First-principles data

Task: estimate the r2SCAN+SOC result for LuY₄ [I4/m].
Answer: cell volume 323.2 Å³ and number of atoms in the cell 10

Task: estimate the r2SCAN+U result for La₂Ti₃VO₁₀ [C222].
Answer: cell volume 759.7 Å³ and number of formula units Z 4

Q: What does LDA give for CaAl₂Se₄ [Cccm]?
A: The cell volume is 667.1 Å³, the number of formula units Z is 4 and the volume per atom is 23.82 Å³.

Q: What does r²SCAN give for Mg₂TiO₄ [P2/c]?
A: The cell volume is 299.9 Å³, the number of atoms in the cell is 28 and the volume per atom is 10.71 Å³.

Q: What does PBE give for Sc₂CSe [R3m]?
A: The cell volume (hexagonal axes) is 256.0 Å³ and the number of formula units Z is 3.

Task: estimate the HSEsol result for MgCd₅Si₆P₁₂ [Pc].
Answer: cell volume 997.9 Å³ and number of atoms in the cell 48

Q: What does PBE give for PdNiGe₂ [Pmn2₁]?
A: The cell volume is 122.0 Å³ and the number of atoms in the cell is 8.

Task: estimate the AM05 result for AlMoN₂ [P6₃/mmc].
Answer: cell volume (Z = 2) 74.56 Å³

Task: estimate the PBEsol result for Ba2TiSnO6 [Pmm2].
Answer: cell volume (10 atoms) 134.4 Å³

Task: estimate the PBEsol result for Mg2Sc4Pd3Zn3 [Imm2].
Answer: cell volume (Z = 2) 412.9 Å³

Task: estimate the r²SCAN result for Ti(PO₄)F [C2/c].
Answer: cell volume 335.2 Å³, number of formula units Z 4 and volume per atom 11.97 Å³

Q: What does PBEsol give for KBiHf₂O₆ [P4/mmm]?
A: The cell volume (10 atoms) is 135.6 Å³ and the volume per atom is 13.56 Å³.

Task: estimate the optB88-vdW result for NaSrCoH₆ [F-43m].
Answer: cell volume (Z = 4) 376.6 Å³

Q: What does revTPSS give for pyrite-type SiP₂ [Pa-3]?
A: The cell volume (12 atoms) is 184.2 Å³.

Q: What does r²SCAN give for CaBiTeO₆ [P-31c]?
A: The cell volume is 258.3 Å³ and the number of atoms in the cell is 18.

Task: estimate the LDA result for InGaS₃ [R32].
Answer: cell volume (hexagonal axes) 586.6 Å³ and number of formula units Z 6